Calculated properties

| crystal | space group | system | method | remark | result |
|---|---|---|---|---|---|
| inverse Heusler CoGeMn2 | - | -1.5% biaxial strain in the (001) plane | DFT (PBEsol) | - | theoretical band gap 0.00 eV |
| CrTa3 | No. 223 | - | r2SCAN meta-GGA | - | density of states within about 0.2 eV of the Fermi level 0.850 states/eV per atom; spin polarisation near the Fermi level -22.48 %; largest spin moment on one atom 2.640 μB |
| MoSi4W | No. 12 | - | r2SCAN meta-GGA | - | interband ε2 (3 eV) 25; interband ε2 (5 eV) 25 |
| CsCl-type YbZn(111) surface | - | outermost layer Zn, subsurface Yb | r2SCAN meta-GGA | - | work function 3.42 eV |
| Ge2H2Si5 | No. 8 | - | r2SCAN+D4 | - | barrier to sliding 1.11 meV/Å²; barrier to sliding, at the harder gap if there are two 1.11 meV/Å² |
| Ag2AlScTe4 | No. 82 | at 300 K | r2SCAN+rVV10 | - | cubic forces at classical thermal displacements percent of harmonic 24; four phonon percent of heat carrying phonons scattering 31; tunnelling percent of conductivity 14 |
| AgAsOSe | No. 4 | - | r2SCAN shifted to the HSE06 gap | - | refractive index at 589 nm (nearly perpendicular to the ab plane) 2.75; refractive index at 589 nm (along b) 2.89; refractive index at 589 nm (at 10° from a) 3.08 |
| Fe2InCl8 | Cm | - | r2SCAN+U+rVV10 | - | mean electron effective mass 11.00 electron masses |
| LaNi4Sc | No. 216 | - | r2SCAN meta-GGA | - | electrons per atom (filled shells, La 5d) 2.9; band centre from the Fermi level (filled shells, La 5d) -2.80 eV; electrons per atom (filled shells, La 4f) 0.3; band centre from the Fermi level (filled shells, La 4f) -1.92 eV; electrons per atom (filled shells, Sc 3d) 1.8; band centre from the Fermi level (filled shells, Sc 3d) -2.44 eV |
| C2H5Cl3O | Pca21 | - | r2SCAN+rVV10 | - | theoretical least direct gap 4.84 eV |
| SrN2 | I4/mmm | - | r2SCAN meta-GGA | - | theoretical band gap 0.00 eV |
| amorphous Si56B24Sr20 oxide | - | - | r2SCAN+rVV10 | a learned potential made the glass | harmonic heat capacity (500 K) 0.838 J/(g K); harmonic heat capacity (600 K) 0.891 J/(g K) |